DFT results

[r²SCAN] Bi2Te2O5(TeO3)2 (P21/c): depth of the self-trapped hole's level = 1.55 eV, hole self-trapping energy = 0.53 eV